First-principles data

compound, symmetry, theory, result
orthorhombic Ti₃SnO (titanium tin oxide), #63, DFT (r2SCAN), O 2p PDOS per atom integrated over occupied states 4.9; normalized first moment of the occupied O 2p projected density of states about E_F -7.80 eV
tetragonal MgNb₃Ru₄ intermetallic, #139, DFT (r2SCAN), Nb 4d PDOS per atom integrated over occupied states 4.0; normalized first moment of the occupied Nb 4d projected density of states about E_F -3.54 eV; Ru 4d PDOS per atom integrated over occupied states 7.4; normalized first moment of the occupied Ru 4d projected density of states about E_F -3.31 eV
cubic Hf₆PtBi intermetallic, #200, DFT (r2SCAN), Hf 5d PDOS per atom integrated over occupied states 3.1; normalized first moment of the occupied Hf 5d projected density of states about E_F -1.64 eV; Pt 5d PDOS per atom integrated over occupied states 8.8; normalized first moment of the occupied Pt 5d projected density of states about E_F -3.55 eV; Bi 6s PDOS per atom integrated over occupied states 1.5; normalized first moment of the occupied Bi 6s projected density of states about E_F -12.27 eV
cubic SrCu₃Zr₄O₁₂ (strontium copper zirconium oxide), #204, r2SCAN+U, Cu 3d PDOS per atom integrated over occupied states 9.2; occupied Cu 3d band center relative to the valence band maximum -3.32 eV; Zr 4d PDOS per atom integrated over occupied states 1.8; occupied Zr 4d band center relative to the valence band maximum -3.30 eV; O 2p PDOS per atom integrated over occupied states 5.0; occupied O 2p band center relative to the valence band maximum -2.35 eV
orthorhombic NiSbO(PO₄)₂, #62, r2SCAN+U, P 3p PDOS per atom integrated over occupied states 1.0; occupied P 3p band center relative to the valence band maximum -5.24 eV; O 2p PDOS per atom integrated over occupied states 5.0; occupied O 2p band center relative to the valence band maximum -2.99 eV
orthorhombic MgNi₂Sn₂ intermetallic, #59, DFT (r2SCAN), Ni 3d PDOS per atom integrated over occupied states 9.0; normalized first moment of the occupied Ni 3d projected density of states about E_F -1.94 eV; Sn 5s PDOS per atom integrated over occupied states 1.5; normalized first moment of the occupied Sn 5s projected density of states about E_F -7.98 eV; Sn 5p PDOS per atom integrated over occupied states 3.1; normalized first moment of the occupied Sn 5p projected density of states about E_F -3.59 eV
NiRh4CuIn2, P4/mmm, DFT (r2SCAN), In 5s PDOS per atom integrated over occupied states 1.1; normalized first moment of the occupied In 5s projected density of states about E_F -6.32 eV; In 5p PDOS per atom integrated over occupied states 2.1; normalized first moment of the occupied In 5p projected density of states about E_F -3.53 eV
rhombohedral HfNb(PO₄)₃, #161, DFT (r2SCAN), O 2p PDOS per atom integrated over occupied states 5.0; occupied O 2p band center relative to the valence band maximum -2.80 eV
orthorhombic Y₂FeNi₉ intermetallic, #65, DFT (r2SCAN), Y 4d PDOS per atom integrated over occupied states 2.3; normalized first moment of the occupied Y 4d projected density of states about E_F -2.79 eV; Fe 3d PDOS per atom integrated over occupied states 6.6; normalized first moment of the occupied Fe 3d projected density of states about E_F -3.35 eV; Ni 3d PDOS per atom integrated over occupied states 8.8; normalized first moment of the occupied Ni 3d projected density of states about E_F -2.00 eV
tetragonal ordered BaIn₀.₅Ga₁.₅Ge₂, #115, DFT (r2SCAN), Ga 4s PDOS per atom integrated over occupied states 1.2; normalized first moment of the occupied Ga 4s projected density of states about E_F -6.52 eV; Ga 4p PDOS per atom integrated over occupied states 2.1; normalized first moment of the occupied Ga 4p projected density of states about E_F -4.13 eV; Ge 4s PDOS per atom integrated over occupied states 1.4; normalized first moment of the occupied Ge 4s projected density of states about E_F -8.54 eV
K2Ca2Ge2O7, P-31m, DFT (r2SCAN), O 2p PDOS per atom integrated over occupied states 5.2; occupied O 2p band center relative to the valence band maximum -1.40 eV
Ba3(BO3)2, Pnnm, DFT (r2SCAN), Ba 5p PDOS per atom integrated over occupied states 5.9; occupied Ba 5p band center relative to the valence band maximum -11.00 eV; B 2p PDOS per atom integrated over occupied states 1.1; occupied B 2p band center relative to the valence band maximum -3.86 eV; O 2p PDOS per atom integrated over occupied states 5.2; occupied O 2p band center relative to the valence band maximum -2.31 eV
monoclinic RbTmCl₄ (rubidium thulium chloride), #15, r2SCAN+rVV10, Rb 4p PDOS per atom integrated over occupied states 6.0; occupied Rb 4p band center relative to the valence band maximum -8.44 eV; Tm 5d PDOS per atom integrated over occupied states 1.7; Cl 3p PDOS per atom integrated over occupied states 5.5; occupied Cl 3p band center relative to the valence band maximum -1.40 eV
CaLaMgNbO6, Cm, DFT (r2SCAN), La 5d PDOS per atom integrated over occupied states 1.2; occupied La 5d band center relative to the valence band maximum -2.34 eV; La 4f PDOS per atom integrated over occupied states 0.2; occupied La 4f band center relative to the valence band maximum -1.36 eV; Nb 4d PDOS per atom integrated over occupied states 2.5; occupied Nb 4d band center relative to the valence band maximum -3.29 eV
monoclinic Ba₅Zn₂(BO₃)₄F₂, #15, DFT (r2SCAN), Ba 5p PDOS per atom integrated over occupied states 5.9; occupied Ba 5p band center relative to the valence band maximum -10.81 eV; Zn 3d PDOS per atom integrated over occupied states 9.9; occupied Zn 3d band center relative to the valence band maximum -4.46 eV; B 2p PDOS per atom integrated over occupied states 1.1; occupied B 2p band center relative to the valence band maximum -4.28 eV
rhombohedral Y₃ScZn₈ intermetallic, #160, DFT (r2SCAN), Y 4d PDOS per atom integrated over occupied states 2.7; normalized first moment of the occupied Y 4d projected density of states about E_F -1.95 eV; Sc 3d PDOS per atom integrated over occupied states 2.1; normalized first moment of the occupied Sc 3d projected density of states about E_F -1.41 eV; Zn 3d PDOS per atom integrated over occupied states 10; normalized first moment of the occupied Zn 3d projected density of states about E_F -7.39 eV
BaSrS2, P4/mmm, r2SCAN+rVV10, Ba 5p PDOS per atom integrated over occupied states 6.0; occupied Ba 5p band center relative to the valence band maximum -11.24 eV; S 3p PDOS per atom integrated over occupied states 5.5; occupied S 3p band center relative to the valence band maximum -0.95 eV
sulvanite Cu3NbSe4, P-43m, DFT (r2SCAN), Cu 3d PDOS per atom integrated over occupied states 9.7; occupied Cu 3d band center relative to the valence band maximum -2.18 eV; Nb 4d PDOS per atom integrated over occupied states 4.2; occupied Nb 4d band center relative to the valence band maximum -3.13 eV; Se 4p PDOS per atom integrated over occupied states 4.6; occupied Se 4p band center relative to the valence band maximum -3.22 eV
warwickite-type CoFeO(BO₃), -, r2SCAN+U, Co 3d PDOS per atom integrated over occupied states 7.2; occupied Co 3d band center relative to the valence band maximum -2.52 eV; Fe 3d PDOS per atom integrated over occupied states 5.6; occupied Fe 3d band center relative to the valence band maximum -6.56 eV; B 2p PDOS per atom integrated over occupied states 1.0; occupied B 2p band center relative to the valence band maximum -5.71 eV
tetragonal Ba₂MgAu₃As₄ (barium magnesium gold arsenide), #115, DFT (r2SCAN), Ba 5p PDOS per atom integrated over occupied states 6.0; normalized first moment of the occupied Ba 5p projected density of states about E_F -13.90 eV; Au 5d PDOS per atom integrated over occupied states 9.7; normalized first moment of the occupied Au 5d projected density of states about E_F -4.87 eV; As 4s PDOS per atom integrated over occupied states 1.8; normalized first moment of the occupied As 4s projected density of states about E_F -11.04 eV
monoclinic C₄H₁₀N₁₀O₈P₂Zn₃, #15, r2SCAN+rVV10, Zn 3d PDOS per atom integrated over occupied states 9.9; occupied Zn 3d band center relative to the valence band maximum -4.93 eV; C 2p PDOS per atom integrated over occupied states 1.9; occupied C 2p band center relative to the valence band maximum -6.89 eV; P 3p PDOS per atom integrated over occupied states 1.1; occupied P 3p band center relative to the valence band maximum -5.64 eV
monoclinic cesium yttrium pyrophosphate (CsYP₂O₇), #14, DFT (r2SCAN), O 2p PDOS per atom integrated over occupied states 5.0; occupied O 2p band center relative to the valence band maximum -2.52 eV
tetragonal Pd₇Bi₂ intermetallic, #136, DFT (r2SCAN), Pd 4d PDOS per atom integrated over occupied states 9.4; normalized first moment of the occupied Pd 4d projected density of states about E_F -2.55 eV; Bi 6s PDOS per atom integrated over occupied states 1.7; normalized first moment of the occupied Bi 6s projected density of states about E_F -11.27 eV; Bi 6p PDOS per atom integrated over occupied states 3.0; normalized first moment of the occupied Bi 6p projected density of states about E_F -4.30 eV
orthorhombic CaLa₂H₈ (calcium lanthanum hydride), #71, DFT (r2SCAN), La 5d PDOS per atom integrated over occupied states 2.0; occupied La 5d band center relative to the valence band maximum -2.85 eV; La 4f PDOS per atom integrated over occupied states 0.2; occupied La 4f band center relative to the valence band maximum -1.73 eV; H 1s PDOS per atom integrated over occupied states 1.2; occupied H 1s band center relative to the valence band maximum -2.68 eV